DFT results

crystal & symmetry & system & functional & remark & result \\
\hline
α-Rh2As & - & - & PBEsol & - & DOS near E_F (about ±0.4 eV) 0.388 states/eV per atom \\
HfTeS2 & P21/m & - & r²SCAN+D3(BJ) & - & DOS near E_F (about ±0.4 eV) 0.060 states/eV per atom \\
RhPt & P4/mmm & - & PBE & - & DOS near E_F (about ±0.4 eV) 1.673 states/eV per atom; ΔE_mix vs. Fm-3m Pt and Fm-3m Rh -5.614 meV atom⁻¹ \\
NbMoN2 & P3m1 & substitutional Zr on the Nb site (site 2 of 2), 1 in 8 & PBE & - & DOS near E_F (about ±0.4 eV) 0.322 states/eV per atom \\
Ca2Si3C & R32 & neutral missing C atom, 24-atom cell & PBE & - & DOS near E_F (about ±0.4 eV) 0.292 states/eV per atom \\
Si6C5Ge & P1 & - & r2SCAN & - & DOS near E_F (about ±0.4 eV) 0.075 states/eV per atom \\
Ga4SbN3 & P-43m & - & rSCAN & doubtful & DOS near E_F (about ±0.4 eV) 0.209 states/eV per atom \\
Ti2Te2P & - & substitutional B on the P site in a sheet, 25% B & PBEsol & - & DOS near E_F (about ±0.4 eV) 0.579 states/eV per atom \\
Sn2Si3C4Ge & Cm & P substituting for C (site 3 of 4), 1 in 12 & r²SCAN+D3(BJ)-ATM & - & DOS near E_F (about ±0.4 eV) 0.130 states/eV per atom \\
Hf4C3N & Pm-3m & - & LDA+SOC & - & DOS near E_F (about ±0.4 eV) 0.186 states/eV per atom \\
HfZr2Ti2N5 & R3m & substitutional S on the N site (next to 3 Hf and 3 Ti), 20% S & r²SCAN+rVV10 & - & DOS near E_F (about ±0.4 eV) 0.437 states/eV per atom \\
Ti3InN4 & Pm-3m & substitutional O on the N site (next to 6 Ti), 1 in 16 & PBEsol & - & DOS near E_F (about ±0.4 eV) 0.390 states/eV per atom \\
LiCo6Ge3Si3 & P-6m2 & at 3 GPa & RPBE & doubtful: the average over energy may be far from the value at the Fermi level itself, and can even change the other way & DOS near E_F (about ±0.4 eV) 0.576 states/eV per atom \\
MnPtGa & P63/mmc & substitutional Ti on the Mn site, 8.33% Ti & LDA & - & DOS near E_F (about ±0.4 eV) 0.596 states/eV per atom; spin polarization near the Fermi level -20.59 %; net spin magnetic moment per cell 33.93 Bohr magnetons; largest atomic spin magnetic moment 3.049 Bohr magnetons \\
In2PSb & R3m & Se substituting for Sb, 1 in 7 & LDA & - & DOS near E_F (about ±0.4 eV) 0.141 states/eV per atom \\
face-centered cubic Cd & - & - & LAK & doubtful & DOS near E_F (about ±0.4 eV) 0.368 states/eV per atom \\